{"formula": "monoclinic GePSe3", "sg": "P21/c", "xc": "vdW-DF2", "cell volume V (Z = 4) [Å³]": 560.5}